Formula & Space group & Method & Remark & Result \\
\hline
BiBr3 & No. 148 & r²SCAN+rVV10 & - & total magnetic moment 0.00 μB per formula unit \\
SrCaCr2O5 & No. 47 & r²SCAN+rVV10 & not the ground state & magnetic moment 5.26 μB per formula unit \\
Ru2CoNi & No. 47 & AM05 & another spin order may be lower & net magnetic moment 1.09 μB/formula unit \\
Be15PbSi16As32 & No. 82 & r2SCAN meta-GGA & - & total magnetic moment 0.00 μB/formula unit \\
Yb2GdIn3 & No. 164 & r2SCAN meta-GGA & 4f moments left out; another spin order may be lower & total magnetic moment 7.27 μB/formula unit \\
Sr4Y2Fe2O9 & No. 69 & r2SCAN meta-GGA & - & total spin moment 0.00 μB/formula unit \\
NaFeO2 & Pna21 & vdW-DF3-opt2 & in its own antiferromagnetic order & net moment 0.00 μB/formula unit \\
Cs2Ac2US6 & No. 12 & r²SCAN+rVV10 & - & total magnetic moment 2.00 μB/formula unit \\